{"formula": "orthorhombic KAgCO3", "sg": "Pcca", "xc": "r²SCAN", "electron Frohlich coupling": 4.22, "electron polaron binding [meV]": 167, "electron polaron mass [m_e]": 5.8, "hole Frohlich coupling": 6.65, "mean longitudinal polar phonon [meV]": 38}
{"formula": "La5InS8", "sg": "I-4", "xc": "r²SCAN", "electron Frohlich coupling": 1.73, "electron polaron binding [meV]": 55, "electron polaron mass [m_e]": 1.2, "hole Frohlich coupling": 1.65, "hole polaron binding [meV]": 53, "hole polaron mass [m_e]": 1.1}
{"formula": "Ag3Cu3P2S8", "sg": "P1", "xc": "r²SCAN", "electron Frohlich coupling": 0.324, "electron polaron binding [meV]": 9.7, "electron polaron mass [m_e]": 0.26, "hole Frohlich coupling": 0.599, "hole polaron binding [meV]": 18, "hole polaron mass [m_e]": 0.94}
{"formula": "tetragonal Ba2In2O5", "sg": "I-42m", "xc": "r²SCAN", "electron Frohlich coupling": 1.86, "electron polaron binding [meV]": 94, "electron polaron mass [m_e]": 0.53, "hole Frohlich coupling": 4.44, "hole polaron binding [meV]": 233, "hole polaron mass [m_e]": 6.7}
{"formula": "phenakite-type Li2BeF4", "xc": "r²SCAN", "electron Frohlich coupling": 3.73, "electron polaron binding [meV]": 308, "electron polaron mass [m_e]": 1.8, "hole Frohlich coupling": 17.3, "mean longitudinal polar phonon [meV]": 78}
{"formula": "monoclinic Ho(OH)2Cl", "sg": "P21/m", "xc": "r2SCAN+rVV10 and r2SCAN", "electron Frohlich coupling": 3.37, "electron polaron binding [meV]": 168, "electron polaron mass [m_e]": 2.1, "hole Frohlich coupling": 4.45, "hole polaron binding [meV]": 226, "mean longitudinal polar phonon [meV]": 47}
{"formula": "NaCl-type MgSe", "xc": "r²SCAN", "electron Frohlich coupling": 1.20, "electron polaron binding [meV]": 47, "electron polaron mass [m_e]": 0.38, "hole Frohlich coupling": 2.19, "hole polaron binding [meV]": 88, "hole polaron mass [m_e]": 1.5}
{"formula": "La2SeSF2", "sg": "P4mm", "xc": "r²SCAN", "electron Frohlich coupling": 1.73, "electron polaron binding [meV]": 67, "electron polaron mass [m_e]": 0.67, "hole Frohlich coupling": 3.41, "hole polaron binding [meV]": 134, "mean longitudinal polar phonon [meV]": 38}
{"formula": "monoclinic ZnIn2Te2Se2", "sg": "C2", "xc": "r2SCAN+rVV10 and r2SCAN", "electron Frohlich coupling": 0.343, "electron polaron binding [meV]": 7.8, "electron polaron mass [m_e]": 0.15, "hole Frohlich coupling": 0.602, "hole polaron binding [meV]": 14, "hole polaron mass [m_e]": 0.29}
{"formula": "ZnGa2TeS3", "sg": "P1", "xc": "r²SCAN", "electron Frohlich coupling": 0.498, "electron polaron binding [meV]": 18, "electron polaron mass [m_e]": 0.25, "hole Frohlich coupling": 0.974, "hole polaron binding [meV]": 35, "mean longitudinal polar phonon [meV]": 36}
{"formula": "La3AuGeS7", "sg": "P63", "xc": "r²SCAN", "electron Frohlich coupling": 1.70, "electron polaron binding [meV]": 53, "electron polaron mass [m_e]": 1.4, "mean longitudinal polar phonon [meV]": 31}
{"formula": "monoclinic Sr2TiO4", "sg": "P21/c", "xc": "r²SCAN", "electron Frohlich coupling": 3.60, "electron polaron binding [meV]": 195, "hole Frohlich coupling": 7.19, "mean longitudinal polar phonon [meV]": 51}
{"formula": "orthorhombic SrSc2S4", "sg": "Pnma", "xc": "r²SCAN", "electron Frohlich coupling": 1.45, "electron polaron binding [meV]": 64, "electron polaron mass [m_e]": 0.88, "hole Frohlich coupling": 1.68, "hole polaron binding [meV]": 76, "hole polaron mass [m_e]": 1.3}
{"formula": "monoclinic SrHfSi2O7", "sg": "C2", "xc": "r²SCAN", "electron Frohlich coupling": 2.70, "electron polaron binding [meV]": 168, "electron polaron mass [m_e]": 0.91, "hole Frohlich coupling": 6.75, "mean longitudinal polar phonon [meV]": 60}
{"formula": "Nd2O3", "sg": "Ia-3", "xc": "r²SCAN", "electron Frohlich coupling": 1.95, "electron polaron binding [meV]": 131, "electron polaron mass [m_e]": 0.80, "mean longitudinal polar phonon [meV]": 66}
{"formula": "monoclinic YAg(CO3)2", "sg": "C2/c", "xc": "r²SCAN", "electron Frohlich coupling": 3.27, "electron polaron binding [meV]": 174, "electron polaron mass [m_e]": 1.7, "hole Frohlich coupling": 13.6, "mean longitudinal polar phonon [meV]": 51}
{"formula": "triclinic Sm3(BO3)S3", "sg": "P-1", "xc": "r²SCAN", "electron Frohlich coupling": 1.86, "electron polaron binding [meV]": 83, "electron polaron mass [m_e]": 0.92, "hole Frohlich coupling": 1.90, "hole polaron binding [meV]": 84, "hole polaron mass [m_e]": 1.1}
{"formula": "triclinic LiIn(IO3)4", "sg": "P-1", "xc": "r2SCAN+rVV10 and r2SCAN", "electron Frohlich coupling": 3.09, "electron polaron binding [meV]": 160, "electron polaron mass [m_e]": 2.2, "hole Frohlich coupling": 5.99, "mean longitudinal polar phonon [meV]": 50}